A15 Cr3Pt [Pm-3n] by DFT-LDA (remark: doubtful: it includes the strain energy of another functional's geometry) → energy of formation -0.01 eV per atom
tetragonal CaPt₂ZnSi [No. 129] by HSE → density of states within about 0.2 eV of the Fermi level 0.334 states/eV per atom, elastic constant C11 136.4 GPa, elastic constant C12 57.07 GPa, elastic constant C13 119.9 GPa, elastic constant C33 170.6 GPa, elastic constant C44 45.06 GPa
CaGaAl [Pnma] by r²SCAN → interband ε2 (3 eV) 20, interband ε2 (5 eV) 4.5
monolayer HfSe2 on Y(0001) by r2SCAN+rVV10 with HSE06 band edges (remark: the sheet didn't stay whole; this method failed a lab check: a barrier's change between two contacts, against spectra) → electron barrier 0.153 eV, hole barrier 0.983 eV
monoclinic Fe₃Co₄ [No. 8] by r²SCAN → electrons per atom (filled shells, Fe 3d) 6.7, band centre from the Fermi level (filled shells, Fe 3d) -3.09 eV, electrons per atom (filled shells, Co 3d) 7.7, band centre from the Fermi level (filled shells, Co 3d) -3.16 eV
orthorhombic Nb₃Pd₄Si₄ [No. 71] by r²SCAN → elastic Debye temperature 394.3 K
tetragonal Li₂RhPtCd₂In₂ [No. 115] by r²SCAN → permittivity at 633 nm (ε1) -6.9, permittivity at 633 nm (ε2) 6.7
orthorhombic Cs(NH₃)NH₂ [No. 62] by r²SCAN → electrons per atom (filled shells, Cs 5p) 6.0, band centre from the valence band top (filled shells, Cs 5p) -8.31 eV, electrons per atom (filled shells, N 2p) 4.4, band centre from the valence band top (filled shells, N 2p) -3.90 eV, electrons per atom (filled shells, H 1s) 0.5, band centre from the valence band top (filled shells, H 1s) -6.61 eV
monoclinic MnHfO₄ [No. 13] by r2SCAN+U → shear modulus 81.5 GPa, Young's modulus 211 GPa, Poisson ratio 0.30, density 8.03 g/cm³, hydrostatic bulk modulus 137 GPa, universal anisotropy index 3.2
BaSrAg2Zn2 [P-3m1], (11-20) surface, 9.2 Å film by r2SCAN+SOC (remark: doubtful) → density of states within about 0.2 eV of the Fermi level 0.501 states/eV per atom
Tb2ReC2 [Pnma] by r²SCAN → nearest neighbours (Re–C) 1.91 Å, nearest neighbours (Tb–C) 2.50 Å
La4Cu3O4S4 [I-42m] by r²SCAN → states at the Fermi level per eV per atom of its element (La 5d) 0.048, states at the Fermi level per eV per atom of its element (La 4f) 0.022, states at the Fermi level per eV per atom of its element (Cu 3d) 0.83, states at the Fermi level per eV per atom of its element (O 2p) 0.051, states at the Fermi level per eV per atom of its element (S 3p) 0.80
tetragonal PrCuGa₃ [No. 107] by r²SCAN → electrons per atom (filled shells, Pr 5d) 2.3, band centre from the Fermi level (filled shells, Pr 5d) -2.37 eV, electrons per atom (filled shells, Cu 3d) 9.7, band centre from the Fermi level (filled shells, Cu 3d) -3.62 eV, electrons per atom (filled shells, Ga 4s) 1.1, band centre from the Fermi level (filled shells, Ga 4s) -6.55 eV
hexagonal barium hydride, conduction electrons by HSE06 + spin-orbit coupling → highest power factor over relaxation time (300 K) 11 ×10¹⁰ W/(m K² s), highest power factor over relaxation time (600 K) 31 ×10¹⁰ W/(m K² s), highest power factor over relaxation time (900 K) 55 ×10¹⁰ W/(m K² s)
TlPb [P4/mmm], spin-orbit: if heavy by the Boltzmann equation for a metal (r2SCAN, scaled by Ziman's formula, with PBEsol's spin-orbit correction) → phonon-limited resistivity at 77 K by Ziman's formula in r2SCAN, with any correction for spin-orbit coupling 10.01 μΩ cm
tetragonal NiIn₂ [No. 140] by r²SCAN → lowest optical phonon at the zone centre (negative if imaginary) 65.81 cm⁻¹
tetragonal HfNbAl₂ [No. 123] by r²SCAN → mean Bader charge (Hf) 0.89 e, mean Bader charge (Nb) -0.17 e, mean Bader charge (Al) -0.36 e
MgZn3S4 [I-42m], electrons by r2SCAN + spin-orbit coupling → Seebeck coefficient at 900 K (doping 1e+18 per cm³) -446 μV/K, Seebeck coefficient at 900 K (doping 1e+19 per cm³) -253 μV/K, Seebeck coefficient at 900 K (doping 1e+20 per cm³) -97 μV/K
orthorhombic V₃Mo₃Si₂ [No. 25] by r²SCAN → mean Bader charge (V) 0.73 e, mean Bader charge (Mo) -0.09 e, mean Bader charge (Si) -0.95 e
(112)-oriented tetragonal ThZn₄ surface [No. 139], outermost layer Zn, subsurface ThZn₂ by r²SCAN → outer atoms move out from slab middle (Zn) -0.22 Å
rhombohedral La₃Zn₂Sb₃O₁₄ [No. 166] by r2SCAN shifted to the HSE06 gap → onset of direct absorption at 1 per μm 4.77 eV, calculated onset above band gap 0.77 eV, onset of direct absorption at 10 per μm 5.33 eV, direct absorption at 589 nm 0.00 per μm, efficiency of an ideal solar cell 0.5 μm thick by direct absorption 0.0 %
tetragonal HfPt₅Sb [No. 123] by r²SCAN → states at the Fermi level per eV per atom of its element (Hf 5d) 0.34, states at the Fermi level per eV per atom of its element (Pt 5d) 0.28, states at the Fermi level per eV per atom of its element (Sb 5s) 0.12, states at the Fermi level per eV per atom of its element (Sb 5p) 0.23
rhombohedral InGa₃S₄ [No. 160], at 8 GPa by r2SCAN+D3(BJ) → change in volume -13.26 %
Bi10Mo3O24 [C2], interstitial H, in the growth that favours it most by r2SCAN with HSE06 band edges → formation energy with Fermi level at valence band top (charge +1) -1.89 eV, formation energy with Fermi level at valence band top (charge 0) 0.83 eV, formation energy with Fermi level at valence band top (charge -1) 4.17 eV